{"compound": "rocksalt MnS", "method": "r2SCAN meta-GGA", "mean linear thermal expansivity at 1000 K [ppm/K]": 15.5}
{"compound": "Ca3Al2Si2", "space_group": "Immm", "method": "r2SCAN meta-GGA", "maximum phonon energy [meV]": 53}
{"compound": "Mg2NiAu", "space_group": "P4/mmm", "method": "r2SCAN meta-GGA", "stiffness coefficient c11 [GPa]": 118, "stiffness coefficient c12 [GPa]": 79.9, "stiffness coefficient c13 [GPa]": 83.1, "stiffness coefficient c33 [GPa]": 105, "stiffness coefficient c44 [GPa]": 69.1, "stiffness coefficient c66 [GPa]": 65.5}
{"compound": "SrBiVO5", "space_group": "P-1", "system": "p-type conduction", "method": "HSE06 with spin–orbit coupling", "maximum PF/τ at room temperature [×10¹⁰ W/(m K² s)]": 8.9, "maximum PF/τ at 600 K [×10¹⁰ W/(m K² s)]": 18, "maximum PF/τ at 900 K [×10¹⁰ W/(m K² s)]": 21}
{"compound": "ordered LiMg0.5Zn0.5H3", "space_group": "R3", "method": "N12", "frequency of the lowest Γ-point optical mode (negative values denote imaginary frequencies) [cm^-1]": 139.9, "ε∞ (isotropic average)": 4.698, "n_avg (long-wavelength limit, mean over directions)": 2.168, "birefringence (ne − no)": 0.029}
{"compound": "In2GaPAs2", "space_group": "Imm2", "method": "PET-OMAD-S (machine-learned potential)", "elastic Debye temperature θD [K]": 265.8}
{"compound": "YMgRh", "space_group": "Pnma", "method": "r2SCAN meta-GGA", "Tc using a Morel–Anderson pseudopotential μ* of 0.10 [K]": 0.00, "Tc using a Morel–Anderson pseudopotential μ* of 0.16 [K]": 0.00}
{"compound": "K2TiTaS4", "space_group": "P63/mmc", "method": "r2SCAN meta-GGA", "crystallographic density Dx [g/cm³]": 4.45, "formation energy with respect to competing phases [meV per atom]": 72, "cohesive energy [eV per atom]": 4.71, "D(EF) [per eV per atom]": 0.16}
{"compound": "Be2Si2PBi3", "space_group": "C2", "method": "DFT (PBEsol)", "compression modulus [GPa]": 60}
{"compound": "Y2ZnSe4", "space_group": "Fd-3m", "method": "HSE06 hybrid DFT", "calculated electronic band gap [eV]": 1.1}
{"compound": "Ta3Cr8Ga", "space_group": "P3m1", "system": "neutral Cr-site vacancy (site 2 of 4), 36 atoms per supercell, pure elements as reference", "method": "MACE-MPA-0 (machine-learned potential)", "E_f [eV]": 1.7}
{"compound": "chalcopyrite LiInSe2", "space_group": "I-42d", "method": "r²SCAN+rVV10", "average volume per atom [A^3/atom]": 26}